{"compound": "Nb3Ag5", "space_group": "C2/m", "method": "r2SCAN", "volume of the unit cell (160 atoms) [Å³]": 2824, "volume per atom [Å³]": 17.65}
{"compound": "Al6 Cu5", "space_group": "Immm", "method": "PET-OMat-S (machine-learned potential)", "volume of the unit cell [Å³]": 307.0, "number of formula units Z": 2, "volume per atom [Å³]": 13.95}
{"compound": "Ta4VMo", "space_group": "Amm2", "method": "PBEsol", "volume of the unit cell (12 atoms) [Å³]": 198.2, "volume per atom [Å³]": 16.52}
{"compound": "ordered In0.5Ga0.5Sb", "space_group": "Cm", "method": "PBEsol", "volume of the unit cell (24 atoms) [Å³]": 754.8}